Calculated properties

LiNiF4 (C2/m, #12); DFT-HSE06; calculated bandgap: 3.4 eV
nowackiite (Cu6Zn3As4S12), point defect Mg_Cu, site multiplicity 9, Wyckoff letter b, coordinates 0.04, 0.59, 0; r²SCAN with HSE06 band edges (remark: further charges may be stable); E_ZPL (hole capture, initial charge -1): 0.98 eV; lattice reorganization energy λ (h⁺ capture, initial q = -1): 0.27 eV; ⟨ħω⟩ (h⁺ capture, initial q = -1): 21 meV; Huang–Rhys factor (lower bound) for hole capture in the -1 charge state: 13.1; classical barrier for nonradiative hole capture in charge state -1: 0.45 eV; emission peak energy for radiative hole capture in charge state -1: 0.71 eV
Ta3Au (P4/mmm, #123), point defect Ta_Au^{0}, 32-atom supercell; DFT-r2SCAN; avg. 1NN radial relaxation around the defect (+ outward, − inward): -0.024 Å; maximum host-atom displacement: 0.106 Å
C8H6O5Zn (Pca2_1, #29); r²SCAN+rVV10; hole mass along the a-axis: 2.5 m_0; hole effective mass along the b axis: 21 m_0
MgIn2TiO6 (R3); DFT-HSE06; high-frequency dielectric constant: 4.24; refractive index: 2.06; birefringence: 0.078; sub-bandgap reflectance: 0.120; αe: 14.1 Å³ per formula unit
CAsF5N2OSe2 (P2_1/c, #14); SevenNet-0+D3(BJ) (machine-learned potential); Voigt–Reuss–Hill shear modulus: 8.34 GPa; modulus of elasticity (Hill average): 21.17 GPa; Poisson's ratio (Hill): 0.269
MgCdTe2 (P-4m2, #115); r²SCAN+rVV10; modulus of rigidity (G): 13.3 GPa; E: 35.9 GPa; negative ratio of transverse to axial strain: 0.35; mass density: 4.79 g/cm3; hydrostatic bulk modulus: 40.5 GPa; elastic anisotropy index Aᵁ: 0.98
GaPoBr (P2_1/c, #14), point defect Nd_Ga; r²SCAN+rVV10 with HSE06 band edges; unpaired electron count excluding 4f shells at charge +1: 1; unpaired electron count excluding 4f shells at charge 0: 0.00
La2MnRhO6 (C2/m); r²SCAN+U; number of 5d electrons per lanthanum atom in filled states: 1.1; occupied La 5d band center relative to the valence band maximum: -4.03 eV; number of 4f electrons per lanthanum atom in filled states: 0.2; occupied La 4f band center relative to the valence band maximum: -3.04 eV; number of 3d electrons per manganese atom in filled states: 4.9; occupied Mn 3d band center relative to the valence band maximum: -4.14 eV
Ba2ZrSeS3 (Immm, #71); r²SCAN+rVV10; formation energy relative to the convex hull: 77 meV atom⁻¹; cohesive energy per atom: 5.35 eV/atom; mass density: 4.45 g/cm3
La9Rh20Si20 (P4/m), no spin; DFT-r2SCAN; V/N: 18 Å^3/atom
Sc3Ag3Sb4 (I-43d, #220); DFT-r2SCAN; principal EFG component Vzz at the Sb site: -13.7 ×10²¹ V/m²; ηQ(Sb): 0.00; abs(CQ) for Sb: 180 MHz; highest ν_NQR(Sb): 54.1 MHz
Ca2PdGe2 (C2/m, #12); DFT-r2SCAN; mean Bader effective charge QB of Ca: 1.37 e; mean Bader effective charge QB of Pd: -0.92 e; mean Bader effective charge QB of Ge: -0.91 e
WMo3Se8 (P6_3/mmc, #194); HSE06+D3; net magnetic moment μ: 0.0 μB per atom
Sr2ZnGa2 (C2/m, #12); DFT-r2SCAN; principal EFG component Vzz at the Zn site: 2.49 ×10²¹ V/m²; ηQ(Zn): 0.59; abs(CQ) for Zn: 7.35 MHz; highest ν_NQR(Zn): 2.08 MHz
KNa3WO5 (C2/m, #12), electron transport; HSE06 with spin–orbit coupling (remark: The electrons are so heavy that they may hop rather than move in bands, which the calculation assumes); thermoelectric power at 600 K and a carrier density of 1e+18 cm⁻³: -802 μV/K; thermoelectric power at 600 K and a carrier density of 1e+19 cm⁻³: -604 μV/K; thermoelectric power at 600 K and a carrier density of 1e+20 cm⁻³: -405 μV/K; thermoelectric power at 600 K and a carrier density of 1e+21 cm⁻³: -205 μV/K